Computed values

Within r2SCAN+D3(BJ), Zn2OS (space group No. 122) is found to have a m_h* (harmonic average over directions) of 0.562 m_e.

K2Ba2O3 (space group C2/m) was studied in r²SCAN, where its K_0 equals 36 GPa.

Within r2SCAN+rVV10, BaGa2Te4 (space group P4/nbm) (at 600 K) is found to have a phonon thermal conductivity of 0.95 W/(m·K), a lattice thermal conductivity without isotope scattering of 0.96 W/(m·K), a lattice thermal conductivity of a polycrystal with 100 nm grains of 0.75 W/(m·K), a phonon thermal diffusivity of 0.80 mm²/s, a heat capacity at constant volume (C_v) of 1.18 MJ/(m³ K) and an anharmonic phonon line width in % of frequency (heat-capacity-weighted average) of 3.2.

cobalt pyrophosphate (space group No. 14) was studied in HSE, where its theoretical E_g^dir equals 4.98 eV, its volumetric mass density equals 4.04 g cm⁻³ and its decomposition energy (negative if stable) equals 2 meV per atom.